Simulation summary

IrAu₅Zn₆ (space group C2/m)
functional: DFT (r2SCAN)
calculated E_gap: 0.00 eV